formula	symmetry	system	method	remark	result
HfRuRhGa	F-43m	-	r²SCAN	-	volume-specific absorption cross-section σ_abs/V of a small sphere in H₂O (400–700 nm) 11 μm²/μm³; volume-specific absorption cross-section σ_abs/V of a small sphere in H₂O (700–1350 nm) 3.7 μm²/μm³
Ru (ruthenium metal)	Fmm2	-	r²SCAN	-	interband contribution to ε2 at 0.5 eV 68; interband contribution to ε2 at 0.75 eV 55; interband contribution to ε2 at 1 eV 64; interband contribution to ε2 at 1.25 eV 67; interband contribution to ε2 at 1.5 eV 62; interband contribution to ε2 at 2 eV 62
MgCdSi2As4	I-4	(110) slab, top layer As, then CdSi, from the bulk band edges	HSE	-	surface electron affinity χ 3.68 eV
HfFe3Ge2	P63/mmc	-	r²SCAN	-	450 nm reflectance 47 %; 550 nm reflectance 52 %; 633 nm reflectance 58 %; 650 nm reflectance 59 %
LaTaAs2	R-3m	-	rMS-RPBEl	-	DOS within ~0.2 eV of EF 0.382 states/eV per atom; average vF 4.242 10⁵ m/s
ZnCoS2	P-4m2	-	r²SCAN	-	theoretical electronic band gap 1.53 eV
Ba2YGeS5	Cmc21	-	r2SCAN with spin–orbit coupling	The undoped crystal's own electrons and holes change the coefficient by 10 μV/K or more up to 10²¹ per cm³ at 300 K, up to 10²¹ at 600 K and up to 10²¹ at 900 K, and the second set's often at heavier doping and lower temperature too. Those values, of which some even have their sign reversed, hang on the overlap, and on giving electrons and holes the same relaxation time. r2SCAN can close a real gap. HSE06 gives these bands no gap	intrinsic conductivity per unit relaxation time (σ/τ) at T = 300 K 110 ×10¹⁸ per Ω m s; intrinsic conductivity per unit relaxation time (σ/τ) at T = 600 K 110 ×10¹⁸ per Ω m s; intrinsic conductivity per unit relaxation time (σ/τ) at T = 900 K 110 ×10¹⁸ per Ω m s
NiHfAsO6	P42nm	-	r2SCAN+U	-	EFG tensor eigenvalue Vzz for Ni 6.42 ×10²¹ V/m²; Ni quadrupolar asymmetry parameter ηQ 0.71; abs(CQ) for Ni 25.1 MHz; highest-frequency Ni NQR line 13.6 MHz; EFG tensor eigenvalue Vzz for Hf -17.3 ×10²¹ V/m²; Hf quadrupolar asymmetry parameter ηQ 0.12
TlSe-type InGaTe2	I4/mcm	-	r2SCAN+rVV10	-	shear modulus 16.7 GPa; E-modulus 41.1 GPa; ν 0.23; D_calc 6.12 g/cc; modulus of hydrostatic compression 24.2 GPa; elastic anisotropy (universal index) 0.40
K2Pd3Te4	Fddd	temperature: 300	HSE	-	lattice thermal conductivity along the most conductive direction at 300 K from the Boltzmann transport equation with HSE06 0.47 W m-1 K-1; directionally averaged lattice thermal conductivity κL of the isotopically pure crystal at 300 K from the HSE06 phonon BTE 0.36 W m-1 K-1; τ_4ph⁻¹/τ_tot⁻¹ for heat-carrying phonons at T = 300 K (HSE06, Boltzmann equation) 20.0 %; κ-weighted median phonon MFP (HSE06, BTE, 300 K) 5.0 nm; 300 K lattice thermal conductivity (LTC) along a from the Peierls–Boltzmann equation using HSE06 0.43 W m-1 K-1; phononic thermal conductivity κph parallel to the crystallographic b axis at 300 K from the BTE at the HSE06 level 0.47 W m-1 K-1
Y2Rh12Si7	P-3	-	r²SCAN	-	elastic modulus c15 1.0 GPa
CsLiUS3	Cmcm	-	r2SCAN+rVV10	-	EFG tensor eigenvalue Vzz for Cs 7.24 ×10²¹ V/m²; Cs quadrupolar asymmetry parameter ηQ 0.11; abs(CQ) for Cs 0.600 MHz; highest-frequency Cs NQR line 0.128 MHz; EFG tensor eigenvalue Vzz for Li 0.061 ×10²¹ V/m²; Li quadrupolar asymmetry parameter ηQ 0.69
Ba3SSe2	P-3m1	-	evGW0@PBEsol	-	theoretical electronic band gap 3.49 eV
LaAsTe	P4/nmm	-	HSE	-	lowest Γ-point phonon frequency excluding acoustic modes (imaginary reported as negative) -187.4 1/cm
La8Co3Ir2	C2/m	-	r²SCAN	-	n(La 5d) per atom summed over filled states 2.2; EF-referenced center of mass of the occupied La 5d partial DOS -1.94 eV; n(La 4f) per atom summed over filled states 0.2; EF-referenced center of mass of the occupied La 4f partial DOS -1.67 eV; n(Co 3d) per atom summed over filled states 8.0; EF-referenced center of mass of the occupied Co 3d partial DOS -1.45 eV
SrIr2B2	Fddd	-	r²SCAN	-	L* 70; CIE 1976 a* coordinate 0.00; CIE b* -1; CIELAB chroma 1